Compound & Space group & System & Functional & Remark & Result \\
\hline
nickel boride Ni$_{4}$B$_{3}$ & Pnma & - & r2SCAN & - & energy of cohesion 5.57 eV per atom \\
gadolinium tungsten oxide Gd$_{2}$W$_{4}$O$_{15}$ & P2$_{1}$/c & - & HSE06 & - & computed smallest valence-to-conduction band separation at the same k-point 5.51 eV; computed band gap including spin-orbit coupling 5.40 eV \\
CaPd4Si2 & P42/mnm & - & r2SCAN & - & shear elastic modulus 47.3 GPa; Young's modulus 128 GPa; Poisson coefficient 0.35; mass per unit volume 7.58 g/cc; incompressibility K 141 GPa; universal elastic anisotropy (A$_{U}$) 0.51 \\
Sr$_{5}$La$_{5}$CuNi$_{4}$O$_{20}$ & P1 & - & HSE06 & - & computed smallest valence-to-conduction band separation at the same k-point 0.67 eV \\
Ba$_{4}$BiTe$_{2}$Br & I4/mmm & - & r2SCAN+rVV10 & - & ΔE$_{hull}$ 20 meV/atom; cohesive energy E$_{c}$ 4.16 eV per atom; mass per unit volume 5.31 g/cc; formation energy per atom including spin-orbit coupling -1.906 eV per atom \\
beta-Ga2O3 & C2/m & In on Ga's site next to a vacancy of O & HSE06 & - & binding energy E$_{b}$ (energy cost of separating the pair) for In$_{Ga}^{0}$ + V$_{O}^{+2}$ → (In$_{Ga}$–V$_{O}$)$^{+2}$ -0.04 eV; binding energy E$_{b}$ (energy cost of separating the pair) for In$_{Ga}^{0}$ + V$_{O}^{0}$ → (In$_{Ga}$–V$_{O}$)$^{0}$ 0.28 eV \\
lithium calcium bromide LiCaBr$_{3}$ & R3c & - & PBEsol & - & low-frequency dielectric constant 8.7 \\
cesium plutonium oxide CsPuO$_{4}$ & P2$_{1}$/c & - & r2SCAN shifted to the HSE06 gap & - & refractive index n at 28° from [100] (λ = 589 nm) 2.08; n$_{b}$(589 nm) 2.14; refractive index at 29° from [001] at a wavelength of 589 nm 2.18 \\
Cu2HgSnSe3S & Cm & Sn vacancy, in the growth that favours it most & r2SCAN with HSE06 band edges & further charges may be stable & formation energy (E$_{F}$ = E$_{g}$/2) 2.39 eV \\
calcite-type ScBO3 & R-3c & Cl on O's site, in the growth that favours it most & r2SCAN with HSE06 band edges & further charges may be stable & formation energy (E$_{F}$ = E$_{g}$/2) 1.86 eV \\
La5Co5Ga & Cmcm & - & r2SCAN & - & density of states at the Fermi level 0.71 per eV per atom \\
12R-Ba$_{4}$ZrRu$_{3}$O$_{12}$ & - & - & r2SCAN with spin–orbit coupling & - & MAE per unit volume -6.02 MJ/m³; E$_{MAE}$ -5.3 meV per magnetic atom \\
ordered Hf$_{0.5}$Zr$_{0.5}$Sb$_{0.5}$As$_{0.5}$ & P6$_{3}$mc & - & r2SCAN & - & mean interband ε″ (800–2500 nm) 34 \\
pyrite CoS$_{2}$ & - & - & PBE+D3 & - & C$_{33}$ 248 GPa; C$_{44}$ 81.3 GPa; C$_{66}$ 81.3 GPa \\
ScOBr/arsenene bilayer & - & - & r2SCAN+rVV10 with HSE06 band edges & - & conduction band offset (ScOBr relative to arsenene) 0.271 eV \\
Ti$_{3}$Se$_{2}$S$_{4}$ & C2/m & - & HSE06+D3(BJ) & - & volume 18.8 Å^3/atom \\